Calculated properties

Task: estimate the HSE06+BSE result for PdSeO4 (palladium selenate) (C2/c).
Answer: excitation energy of the lowest-lying bright excitonic state 2.909 eV

Task: estimate the HSE06+BSE result for BaNiO3 (barium nickelate) (P6_3mc).
Answer: excitation energy of the lowest-lying bright excitonic state 2.771 eV